DFT results

FeNbO4 (iron(III) niobate) (space group C2/m) was studied in r2SCAN+rVV10, where its unit cell volume equals 303.6 Å³ and its number of formula units Z equals 4.
Within SevenNet-l3i5 (machine-learned potential), Sc3AlN4 (space group Cmmm) is found to have a unit cell volume (16 atoms) of 174.3 Å³.
Within r2SCAN+D3(BJ)-ATM, ScZrAl (space group P4/nmm) is found to have a unit cell volume of 124.3 Å³, a number of atoms in the cell of 6 and a volume per atom of 20.71 Å³.
AgSc2In (space group Pmmm) was studied in GGA-PBEsol, where its unit cell volume equals 82.16 Å³, its number of formula units Z equals 1 and its volume per atom equals 20.54 Å³.
Within r2SCAN+rVV10, TaV2S6 (space group R-3) (remark: doubtful) is found to have a unit cell volume (hexagonal axes) of 504.0 Å³, a number of atoms in the cell of 27 and a volume per atom of 18.67 Å³.
Within optB88-vdW, NbMoRuC (space group P-6m2) is found to have a unit cell volume (Z = 2) of 108.3 Å³.
Within PET-OMat-S (machine-learned potential), BaGa2As2 (space group P21/c) is found to have a unit cell volume of 538.7 Å³ and a number of atoms in the cell of 20.
AgAu5Sn4Sb4 (space group P-1) was studied in PET-OMAD-S (machine-learned potential), where its unit cell volume equals 333.2 Å³ and its number of formula units Z equals 1.
Within GGA-PBE, TaNb3S8 (space group P2/m) is found to have a unit cell volume of 236.7 Å³ and a number of atoms in the cell of 12.
Within r2SCAN+rVV10, Sn4S5 (space group I4/m) is found to have a unit cell volume of 432.7 Å³ and a number of formula units Z of 2.
Within GGA-PBEsol, Al2GaB3N6 (space group P31m) is found to have a unit cell volume of 99.79 Å³ and a number of atoms in the cell of 12.
Within LDA, MoP (molybdenum phosphide) (space group P63/mmc) is found to have a unit cell volume of 111.4 Å³ and a number of formula units Z of 4.
Y2SnC (space group R-3m) was studied in r²SCAN, where its unit cell volume (hexagonal axes, Z = 3) equals 269.8 Å³.
Cs2NiF6 (cesium hexafluoronickelate(IV)) (space group Fm-3m) was studied in PET-MAD-S 1.6+D3(BJ) (machine-learned potential), where its unit cell volume equals 685.1 Å³ and its number of atoms in the cell equals 36.
TaFeCoSi (space group F-43m) was studied in HSE06, where its unit cell volume equals 198.2 Å³ and its number of atoms in the cell equals 16.
Cu9InSn2 (space group P4/mmm) was studied in GGA-PBEsol, where its unit cell volume (12 atoms) equals 165.1 Å³ and its volume per atom equals 13.76 Å³.
Within optB88-vdW, GeBiSbSe4 (space group Cm) is found to have a unit cell volume of 776.1 Å³ and a number of formula units Z of 4.
V3S5Se (space group P3m1) was studied in r2SCAN+D3(BJ), where its unit cell volume equals 159.9 Å³, its number of atoms in the cell equals 9 and its volume per atom equals 17.76 Å³.
Rb6OBr4 (space group R-3c) was studied in r²SCAN, where its unit cell volume (hexagonal axes, Z = 6) equals 2460 Å³.
Within HSE06+D3, 16H polytype of cadmium iodide (space group P63mc) is found to have a unit cell volume of 893.4 Å³ and a number of atoms in the cell of 24.
Within GGA-PBE, K2Na3Ag3Se4 (space group Cm) is found to have a unit cell volume (24 atoms) of 695.3 Å³ and a volume per atom of 28.97 Å³.
LuOs2As2 (space group I4/mmm) was studied in r2SCAN+rVV10, where its unit cell volume (Z = 2) equals 171.8 Å³.
PtPd3 (space group Cmmm) was studied in GGA-PBEsol, where its unit cell volume equals 117.1 Å³ and its number of formula units Z equals 2.
Within HSE12s, CsNO3 (cesium nitrate) (space group R3m) is found to have a unit cell volume (hexagonal axes) of 320.9 Å³ and a number of atoms in the cell of 15.